SrAu5 (P6/mmm) | GGA-PBEsol | lowest zone-center optical phonon frequency (negative if imaginary) 44.18 cm⁻¹ | basal-plane resistivity due to electron-phonon scattering at 300 K 18.43 μΩ·cm | c-axis electron-phonon resistivity at 300 K 6.625 μΩ·cm | electron-phonon interaction constant lambda 0.328 | electronic mean free path ℓ at 300 K 12.48 nm
alpha-As2Te3 (C2/m), -1% biaxial strain in the (001) plane | HSE06+D3 | lowest zone-center optical phonon frequency (negative if imaginary) 37.78 cm⁻¹
cubic zirconia | GGA-PBEsol | lowest zone-center optical phonon frequency (negative if imaginary) 247.4 cm⁻¹
Na2Rb3I5 (Immm) | r²SCAN | lowest zone-center optical phonon frequency (negative if imaginary) 17.98 cm⁻¹ | average ε∞ 2.930 | polarization-averaged long-wavelength refractive index 1.712